First-principles data

Al₅CaY₄ (space group P4/mmm, #123) by DFT (r2SCAN) -> ε″ (interband, 3 eV) 16, ε″ (interband, 5 eV) 3.9
BrRe₃S₄ (space group P2₁/c, #14) by DFT (r2SCAN) -> average Bader volume of Re 13.5 Å3, average Bader volume of S 26.2 Å3, average Bader volume of Br 35.6 Å3
STa₃ (space group Pm3̄n, #223) by DFT (LDA) -> near-Fermi-level density of states (DOS, window half-width ≈ 0.4 eV) 0.497 states/eV per atom
gadolinium bromotungstate (GdWO₄Br) (space group P1̄, #2) by r2SCAN shifted to the HSE06 gap -> energy at which direct absorption first reaches 1 per micrometre 4.13 eV, calculated onset energy in excess of the band gap Eg 0.46 eV, energy at which direct absorption first reaches 10 per micrometre 5.14 eV, α at 589 nm (direct transitions only) 0.00 per μm, photovoltaic efficiency limit of a 0.5 μm film from direct optical transitions 0.0 %
α-silicon nitride, +5.4% shear, axes [0001] and [112̄0] by DFT (PBEsol) -> strain energy per atom 11.85 meV per atom, shear stress component 6.697 GPa
BaLa₂Se₄ (110) surface (space group I4̄2d, #122) by DFT (r2SCAN) -> surface formation energy 0.6 J/m2
WFeRhPt (space group I-4m2) by r2SCAN+SOC -> magnetocrystalline anisotropy constant 7.48 MJ/m³, MCA energy 2.6 meV per magnetic atom, anisotropy field Ba 35 T, dimensionless magnetic hardness (κ) 5.70, upper bound on (BH)_max 57 kJ/m³, magnetic polarization J (spin only) 0.54 T
antimony telluride (Sb₂Te₃) (space group Fmm2, #42) by r2SCAN+D3(BJ) (remark: doubtful: the gap is so narrow that the bands may be inverted) -> conduction-band effective mass 0.10 mₑ
BaClO₃V (space group Pnma, #62), free carriers (electrons) by HSE06+SOC -> thermopower S with 1e+18 carriers/cm³ at room temperature -636 μV/K, thermopower S with 1e+19 carriers/cm³ at room temperature -438 μV/K, thermopower S with 1e+20 carriers/cm³ at room temperature -245 μV/K, thermopower S with 1e+21 carriers/cm³ at room temperature -84 μV/K
orthorhombic silicon phosphide, O replacing P, 4a position (0, 0.11, 0.35), optimal growth conditions for forming this defect by r2SCAN+rVV10 with HSE06 band edges -> formation energy with the Fermi level at midgap 2.63 eV
AsCuIn₂Se₂ (space group I4̄m2, #119) by r2SCAN+rVV10 (remark: without scattering by electrons) -> r2SCAN phonon thermal conductivity in the a direction at room temperature from Boltzmann transport theory 8.32 W/(m·K), phonon thermal conductivity along b at room temperature from r²SCAN Boltzmann transport calculations 8.32 W/(m·K), phonon thermal conductivity along the c axis at room temperature from r2SCAN Boltzmann transport calculations 5.87 W/(m·K), direction-averaged phonon thermal conductivity of the isotopically pure crystal at room temperature from the Boltzmann transport equation with r2SCAN 7.54 W/(m·K), LTC in the direction of easiest heat flow at room temperature from the phonon Boltzmann equation at the r2SCAN level 8.32 W/(m·K)
Ga₅OsU (space group P4/mmm, #123) by DFT (LDA) -> magnetic moment 0.0 μB/atom